Simulation summary

## ScYSe3 (space group C2/m, #12), Sc(Y), growth conditions most conducive to defect formation
r2SCAN+rVV10 with HSE06 band edges results
formation energy with Fermi level at valence band top (charge 0): -0.02 eV